First-principles data

When tetragonal SrMgSb2 (space group I4/mmm) is calculated with r2SCAN+rVV10, the interband ε2 (0.5 eV) is 6.1, the interband ε2 (0.75 eV) is 8.4, the interband ε2 (1 eV) is 5.8, the interband ε2 (1.25 eV) is 2.7, the interband ε2 (1.5 eV) is 2.1 and the interband ε2 (2 eV) is 2.6. We ran r²SCAN on Sr2Au3Zn4Sn (space group P-4m2) and found that its interband ε2 (0.5 eV) is 68, its interband ε2 (0.75 eV) is 36, its interband ε2 (1 eV) is 28, its interband ε2 (1.25 eV) is 27, its interband ε2 (1.5 eV) is 28 and its interband ε2 (2 eV) is 21. We ran r²SCAN on Rh4Sn3As (space group Pm) and found that its interband ε2 (0.5 eV) is 21, its interband ε2 (0.75 eV) is 15, its interband ε2 (1 eV) is 20, its interband ε2 (1.25 eV) is 26, its interband ε2 (1.5 eV) is 21 and its interband ε2 (2 eV) is 20. When cubic MnPd7 (space group Fm-3m) is calculated with r²SCAN, the interband ε2 (3 eV) is 11 and the interband ε2 (5 eV) is 6.2.